triclinic C$_{13}$H$_{10}$BrF$_3$N$_2$O$_2$ (space group P$\bar{1}$) by r2SCAN+rVV10 → electron density of states mass 5.0 m_e, effective density of conduction states at 300 K 2.8e+20 per cm³, distance to the next conduction band 0.17 eV, hole mass 5.4 m_e, hole density of states mass 5.5 m_e, effective density of valence states at 300 K 3.2e+20 per cm³
monoclinic RbVP$_2$S$_7$ (space group C2) by r2SCAN+rVV10 → electron density of states mass 8.9 m_e, effective density of conduction states at 300 K 6.7e+20 per cm³, distance to the next conduction band of its spin 0.94 eV, hole mass 6.0 m_e, hole density of states mass 4.2 m_e, effective density of valence states at 300 K 2.2e+20 per cm³
orthorhombic Cd(SH)I (space group Pmn2$_1$) by r2SCAN+rVV10 → electron density of states mass 0.28 m_e, effective density of conduction states at 300 K 3.7e+18 per cm³, distance to the next conduction band 1.83 eV, hole mass 0.81 m_e, hole density of states mass 1.3 m_e, effective density of valence states at 300 K 3.7e+19 per cm³
trigonal CsBiSnBr$_6$ (space group P312) by r2SCAN+rVV10 → electron density of states mass 0.82 m_e, effective density of conduction states at 300 K 1.9e+19 per cm³, distance to the next conduction band 0.36 eV, hole mass 6.9 m_e, hole density of states mass 7.3 m_e, effective density of valence states at 300 K 4.9e+20 per cm³
cubic Na$_6$ZnBr$_6$Cl$_2$ (space group Fm$\bar{3}$m) by r2SCAN+rVV10 → electron density of states mass 0.45 m_e, effective density of conduction states at 300 K 7.5e+18 per cm³, distance to the next conduction band 1.64 eV, hole mass 3.6 m_e, hole density of states mass 11 m_e, effective density of valence states at 300 K 9e+20 per cm³
monoclinic Ba$_3$HfTa$_4$O$_{15}$ (space group Pc) by r²SCAN → electron density of states mass 2.8 m_e, effective density of conduction states at 300 K 1.1e+20 per cm³, distance to the next conduction band 0.00 eV, hole mass 3.7 m_e, hole density of states mass 7.5 m_e, effective density of valence states at 300 K 5.1e+20 per cm³
monoclinic KInF$_3$ (space group C2/m) by r²SCAN → electron density of states mass 1.1 m_e, effective density of conduction states at 300 K 2.7e+19 per cm³, distance to the next conduction band 2.36 eV, hole mass 2.3 m_e, hole density of states mass 4.7 m_e, effective density of valence states at 300 K 2.5e+20 per cm³
tetragonal Hf$_2$FePdBi$_2$ (space group I$\bar{4}$2d) by r²SCAN → electron density of states mass 0.37 m_e, effective density of conduction states at 300 K 5.6e+18 per cm³, distance to the next conduction band 0.16 eV, hole mass 1.6 m_e, hole density of states mass 3.2 m_e, effective density of valence states at 300 K 1.4e+20 per cm³
hexagonal Yb$_4$OCl$_6$ (space group P6$_3$mc) by r²SCAN → electron density of states mass 0.35 m_e, effective density of conduction states at 300 K 5.3e+18 per cm³, distance to the next conduction band 0.69 eV, hole density of states mass 44 m_e, effective density of valence states at 300 K 7.3e+21 per cm³, distance to the next valence band 0.00 eV
monoclinic palladium(II) disulfate (space group P2$_1$/c) by r²SCAN → electron density of states mass 19 m_e, effective density of conduction states at 300 K 2e+21 per cm³, distance to the next conduction band of its spin 0.00 eV, hole mass 6.6 m_e, hole density of states mass 7.3 m_e, effective density of valence states at 300 K 4.9e+20 per cm³
KTl2NdI6 (space group R3) by r2SCAN+rVV10 → electron density of states mass 5.3 m_e, effective density of conduction states at 300 K 3.1e+20 per cm³, distance to the next conduction band 0.00 eV, hole mass 1.4 m_e, hole density of states mass 1.3 m_e, effective density of valence states at 300 K 3.7e+19 per cm³
orthorhombic K$_3$InF$_4$ (space group Pmn2$_1$) by r²SCAN → electron density of states mass 2.0 m_e, effective density of conduction states at 300 K 7e+19 per cm³, distance to the next conduction band 0.00 eV, hole mass 1.5 m_e, hole density of states mass 3.1 m_e, effective density of valence states at 300 K 1.4e+20 per cm³
rhombohedral calcium bismuthide (space group R$\bar{3}$c) by r2SCAN+rVV10 → electron density of states mass 0.17 m_e, effective density of conduction states at 300 K 1.8e+18 per cm³, distance to the next conduction band 0.63 eV, hole mass 0.71 m_e, hole density of states mass 2.0 m_e, effective density of valence states at 300 K 7.4e+19 per cm³
monoclinic Cr(SO$_4$)F (space group C2/c) by r2SCAN+U → electron density of states mass 2.7 m_e, effective density of conduction states at 300 K 1.1e+20 per cm³, distance to the next conduction band of its spin 0.09 eV, hole mass 5.4 m_e, hole density of states mass 10 m_e, effective density of valence states at 300 K 8.1e+20 per cm³
triclinic C$_{11}$H$_{16}$N$_2$O$_2$SiW (space group P$\bar{1}$) by r2SCAN+rVV10 → electron density of states mass 16 m_e, effective density of conduction states at 300 K 1.7e+21 per cm³, distance to the next conduction band 0.02 eV, hole mass 8.0 m_e, hole density of states mass 7.6 m_e, effective density of valence states at 300 K 5.2e+20 per cm³
orthorhombic CuGaF$_5$ (space group Immm) by r²SCAN → electron density of states mass 10 m_e, effective density of conduction states at 300 K 7.9e+20 per cm³, distance to the next conduction band of its spin 3.91 eV, hole mass 8.6 m_e, hole density of states mass 25 m_e, effective density of valence states at 300 K 3.1e+21 per cm³